Simulation summary

crystal; space group; theory; result
ZrSnS2Se2; Pmn21; PET-OMat-S+D3(BJ) (machine-learned potential); "volume of the unit cell (Z = 2) 289.3 Å³; volume per atom 24.11 Å³"
Zr3Fe7Co2; R-3m; DFT (r2SCAN); volume of the unit cell (hexagonal axes, 36 atoms) 508.7 Å³
HfTaVC2; C2; HISS+SOC; "volume of the unit cell (10 atoms) 127.8 Å³; volume per atom 12.78 Å³"
tetragonal zinc thioaluminate (ZnAl2S4); I-4, #82; DFT-PBE; "volume of the unit cell 299.3 Å³; number of formula units Z 2"